Computed values

When arsenic on the oxygen site in YZnAsO (P4/nmm, no. 129) (in the growth environment that most promotes this defect) is calculated with r2SCAN with HSE06 band edges, the defect formation energy at the valence band maximum (q = +3) is 3.77 eV, the defect formation energy at the valence band maximum (q = +2) is 3.60 eV, the defect formation energy at the valence band maximum (q = +1) is 3.55 eV, the defect formation energy at the valence band maximum (q = 0) is 4.38 eV and the defect formation energy at the valence band maximum (q = -1) is 5.51 eV.

We ran PET-OMAD-S (machine-learned potential) on Ga3AlP2Sb2 (R3m) (+2.4% uniaxial strain along [11-20]) and found that its atomic volume is 24.5 Å^3/atom.

When La4MgPt (F-43m, no. 216) is calculated with r2SCAN, the bulk modulus B is 44 GPa.

We ran PBEsol on Ca4Bi2O (I4/mmm, no. 139) (+3.6% shear deformation between [001] and [100]) and found that its computed direct gap E_g,dir is 1.028 eV.

When MgAu2Ga (P4/mmm, no. 123) is calculated with r2SCAN, the minimum optical phonon frequency ω_min at the Γ point (imaginary modes negative) is 11.20 cm^-1.

When the lithium interstitial in β-Cs2I4O11 (in equilibrium with the competing phases the host would decompose into) is calculated with r2SCAN with HSE06 band edges (remark: further charges may be stable), the E_form (E_F at midgap) is 1.93 eV.

We ran PBEsol on TeS (P1) (at 0.5 GPa) and found that its computed band gap is 0.51 eV.

When LiGaO2 (Pna21, no. 33) is calculated with a calculation of effective masses (r2SCAN on HSE06's structure, without spin-orbit coupling), the conduction-band density of states effective mass is 0.42 m_0, the valence-band DOS effective mass is 2.46 m_0, the mean hole effective mass m_h* is 1.96 m_0, the minimum CB to CB+1 separation ΔE_min around the CBM is 3.14 eV, the smallest principal value of the conduction-band effective mass tensor is 0.41 m_0 and the maximum directional electron effective mass is 0.45 m_0.

When LaNiAsO (P4/nmm) is calculated with r2SCAN, the La 5d orbital occupancy per atom is 1.4, the barycentre of the filled part of the La 5d band referenced to the Fermi energy is -4.20 eV, the La 4f orbital occupancy per atom is 0.2, the barycentre of the filled part of the La 4f band referenced to the Fermi energy is -3.35 eV, the Ni 3d orbital occupancy per atom is 8.9 and the barycentre of the filled part of the Ni 3d band referenced to the Fermi energy is -2.25 eV.

When LaEu2SnN (P4/mmm) is calculated with r2SCAN+rVV10, the E_form is -1.16 eV per atom.

When ordered VI1.5Br0.5 (C2/m, no. 12) is calculated with r2SCAN+U+rVV10, the valence-band density-of-states effective mass is 4.8 m_0, the valence-band effective DOS at 300 K is 2.7e+20 per cm³ and the VB1–VB2 splitting in the spin channel of the VBM is 0.00 eV.

When Zn2P2O7 (P-1, no. 2) is calculated with r2SCAN, the shear modulus G is 46.4 GPa, the Young's modulus E is 119 GPa, the negative ratio of transverse to axial strain is 0.28, the mass density is 4.16 g cm⁻³, the incompressibility K is 62.5 GPa and the A_U is 3.4. As measured, Zn2P2O7 (α, C2/c) has a density of 4.13 g/cm³ (single crystal, X-ray density, X-ray diffraction).

We ran r2SCAN on Ba5In5O12 (P-1, no. 2) and found that its mean Ba Bader volume is 23.9 Å³, its mean In Bader volume is 15.0 Å³ and its mean O Bader volume is 14.9 Å³.

We ran r2SCAN+rVV10 on Fm-3m KF(100) on Cm AlGa3N4(010) [wurtzite (11-20)] and found that its work of separation per unit area is 1.05 J m-2, its shortest interatomic distance across the interface is 1.82 Å and its interface dipole Δ is -3.44 eV.

When Sr4TeSe3 (R-3m) is calculated with PET-OMat-S+D3(BJ) (machine-learned potential), the minimum optical phonon frequency ω_min at the Γ point (imaginary modes negative) is 57.95 cm^-1.

We ran r2SCAN on MnGa2Se4 (I-42m, no. 121) and found that its largest phonon frequency in the Brillouin zone is 290 cm^-1, its maximum ω_LO(Γ) is 287 cm^-1, its average phonon frequency is 157 cm^-1, its θ_D (from mean phonon frequency) is 302 K, its width of the widest forbidden frequency range between phonon bands is 16 cm^-1 and its E_ZPE is 29.3 meV per atom.

When AgGa2Ge (P4/mmm, no. 123) (with the lattice vectors of MgGa2Ge) is calculated with MS-B86bl, the computed band gap is 0.00 eV.

When RbCdAsO4 (P21/m, no. 11) is calculated with r2SCAN shifted to the HSE06 gap, the direct absorption edge (α = 1 μm⁻¹) is 4.75 eV, the computed onset energy in excess of the band gap E_g is 0.42 eV, the direct absorption edge (α = 10 μm⁻¹) is 5.46 eV, the coefficient of direct absorption for 589 nm light is 0.00 per μm and the ideal PCE at 0.5 μm absorber thickness (direct transitions only) is 0.0 %.

When KPbCr2F9 (Pnma, no. 62) is calculated with r2SCAN+U, the pressure coefficient of the band gap dE_g/dP is 10.3 meV/GPa, the computed volume deformation potential of the band gap a_V is -0.53 eV, the computed derivative of the smallest direct gap with respect to ln V is -0.54 eV, the d ln μ/d ln V of the magnetic moment μ is 0.04 and the incompressibility K is 51.7 GPa.

We ran r2SCAN on SrCuW2O8 (P-1, no. 2) and found that its energy above the convex hull is 49 meV per atom, its cohesive energy is 5.99 eV per atom, its mass density is 6.59 g cm⁻³ and its formation energy per atom including spin-orbit coupling is -2.286 eV per atom.

We ran r2SCAN on Mn23B6 (Fm-3m, no. 225) and found that its E_form is -0.15 eV per atom.

We ran r2SCAN on Sc2InS4 (Fd-3m, no. 227) and found that its volume-specific absorption cross-section σ_abs/V of a small sphere in H₂O (400–700 nm) is 4.1 μm²/μm³ and its volume-specific absorption cross-section σ_abs/V of a small sphere in H₂O (700–1350 nm) is 12 μm²/μm³.

When a (511)-oriented surface of Ba6ZrO8 (Fm-3m, no. 225) is calculated with r2SCAN, the surface energy σ is 0.64 J m-2.

We ran r2SCAN on YMoGe3 (P63/mmc, no. 194) and found that its reflectivity at 450 nm is 53 %, its reflectivity at 550 nm is 50 %, its reflectivity at 633 nm is 47 % and its reflectivity at 650 nm is 47 %.